ZrAu6Al2 (space group #164) by r2SCAN → absorption cross section per particle volume (C_abs/V) for a small sphere immersed in water, 400 to 700 nm 18 μm²/μm³, absorption cross section per particle volume (C_abs/V) for a small sphere immersed in water, 700 to 1350 nm 5.3 μm²/μm³
amorphous Sb12Ge11As6Te71 by r2SCAN+rVV10 (remark: a learned potential made the glass) → harmonic specific heat at 500 K 0.210 J/(g K), harmonic specific heat at 600 K 0.210 J/(g K)
K5TcO4F2 (space group #38) by r2SCAN → maximum local spin magnetic moment μ_spin within a sphere 0.90 Bohr magnetons
NbCrIr6 (space group P4/mmm) by EV93 → reflectance at 589 nm 63.72 %, real refractive index (589 nm) 4.785, imaginary part of the refractive index at 589 nm 4.391, real refractive index (193 nm) 1.037, imaginary part of the refractive index at 193 nm 2.198
La6Al2CO (space group #225) by r2SCAN → imaginary part of the dielectric constant due to interband transitions at 3 eV 8.3, imaginary part of the dielectric constant due to interband transitions at 5 eV 5.9
ordered NaSn0.5Ge0.5I1.5Br1.5 (space group #146) by r2SCAN → optical dielectric constant 4.57
BaIr2As2 (space group #139) by HSE06 → DOS near EF (about ±0.2 eV) 0.445 states/eV per atom
hexagonal WS2(0001)/rhombohedral MgTiO3(01-12), lattice match 2 by r2SCAN+rVV10 → ideal work of separation (W_sep) 0.425 J/m2, shortest interfacial contact distance 2.89 angstrom, interface dipole potential step ΔV -0.0449 eV
Mg2GeO4 (space group #74), samarium incorporated on the magnesium sublattice, site 4e at 0 0.25 0.64 by HSE06 (remark: 4f levels left out) → charge-state transition level (+1/0) referenced to the VBM 4.87 eV, charge-state transition level (+1/0) under the CBM 0.06 eV
Ca9CdO10 (space group #12), lithium incorporated on the calcium sublattice, site 2a at 0 0 0, in the growth that favours it most by r2SCAN with HSE06 band edges (remark: further charges may be stable) → E_form (EF at midgap) -0.01 eV
YZrGa3 (space group #63) by r2SCAN → magnetic moment per atom 0.0 μB/atom
Ca2Ir3AgGe4 (space group P-4m2) by r2SCAN → Ge 4p electron count per atom (filled states) 3.0, barycentre of the filled part of the Ge 4p band referenced to the Fermi energy -3.82 eV
Pt7Al2Sn (space group #139) by r2SCAN → real dielectric function ε1(633 nm) -5.9, imaginary part of the dielectric constant at a wavelength of 633 nm 25
Hf2NbMo3 (space group R-3m) by r2SCAN → cell parameter a 5.351 angstrom, lattice constant c 13.32 angstrom, density 11.12 g/cm³, mean nearest-neighbour distance 2.836 angstrom
Ga2AsP (space group Cmmm) by GFN1-xTB (tight binding) → maximum zone-centre phonon frequency ω_max of the modelled cell 330.0 1/cm, enthalpy of mixing ΔH_mix from the P42/mnm end members GaAs and GaP -18.90 meV atom⁻¹
Sc10Ge6C (space group P-31m), (10-11) surface, ending in Sc over Ge by r2SCAN → surface relaxation Δz of the outer Sc atoms (relative to the slab center, outward positive) -0.20 angstrom
CsBi5S8 (space group C2/m), wavelength: 450, thickness: 1500, diameter: 30, bias: 3, gap: HSE06, bands: hse06 by AMSET (on HSE06's bands) → electron mobility (μe) in the PD 35.8 cm² V⁻¹ s⁻¹, hole mobility in the photodiode 8.3 cm² V⁻¹ s⁻¹
monoclinic GeP (space group C2/m), C on P's site, site 4i at 0.34 0 0.32 by r2SCAN+rVV10 with HSE06 band edges → photoluminescence linewidth at 300 K for recombination of a conduction-band electron with the defect in charge state 0 0.24 eV
La2PdPt (space group #11) by r2SCAN → bare plasma frequency ωpl 4.51 eV, rms electron group velocity at EF 5.31 ×10⁵ m/s, figure of merit ρ0λ 13.6 ×10⁻¹⁶ Ω m², minimum plasma frequency 3.96 eV, maximum Drude plasma frequency 5.15 eV, ρλ product along the best axis 10.4 ×10⁻¹⁶ Ω m²
Pt5Ga2Al (space group #55) by r2SCAN → average Bader charge of Pt -0.82 e, average Bader charge of Ga 0.93 e, average Bader charge of Al 2.23 e
alpha-CaSiN2, carbon incorporated on the nitrogen sublattice, site 8c at 0.15 0.72 0.04 by r2SCAN with HSE06 band edges → zero-phonon transition energy for electron capture by the q = 0 defect 2.90 eV, Franck-Condon shift dFC for capture of an electron by a center of charge 0 0.85 eV, ⟨ħω⟩ (e⁻ capture, initial q = 0) 76 meV, Huang–Rhys factor S (lower bound, electron capture, q = 0) 11.2, configuration-coordinate crossing-point barrier for electron capture by the 0 charge state 1.24 eV, peak photon energy emitted if electron capture by the 0 charge state is radiative 2.05 eV
TaNb2Ge6 (space group #21) by r2SCAN (remark: metallic, and in good metals electrons carry most of the heat) → carrier thermal conductivity at 300 K according to the Wiedemann–Franz law 14 W/m·K, K/G 1.35, longitudinal wave velocity 5.85 km/s, shear wave velocity 3.57 km/s, Debye sound velocity vD 3.95 km/s, Debye temperature θD 465 K, minimum lattice thermal conductivity κ_min 1.1 W/m·K
ordered Ba0.5Sr0.5Pt (space group #38) by r2SCAN → real dielectric function ε1(633 nm) 4.4, imaginary part of the dielectric constant at a wavelength of 633 nm 13
YAuIn (space group #189), on the lattice of YPdIn by PET-MAD-S 1.6 (machine-learned potential) → lowest zone-centre optic mode frequency (negative when imaginary) 67.90 1/cm